- film of Bi (0001) on TiN (110) (rock salt structure): r²SCAN+rVV10 work of separation W_sep 1.11 J/m2, min(W_sep, 2γ_metal) 0.622 J/m2, contact angle 0 °, interfacial separation 2.64 Å
- P-4m2 InGaAs2(100) [zincblende (110)] on I-42d CuInSe2(110): r²SCAN+rVV10 work of separation W_sep 1.27 J/m2, shortest distance across the interface 2.35 Å, interface dipole Δ -0.313 eV
- MgO (100) with a Bi₄Se₃ (0001) overlayer: r²SCAN+rVV10 (remark: this method failed a lab check: work of separation) work of separation W_sep 0.33 J/m2
- Nd₂O₂Se (0001) with a Re (0001) overlayer: r²SCAN+rVV10 (remark: this method failed a lab check: work of separation) work of separation W_sep 1.48 J/m2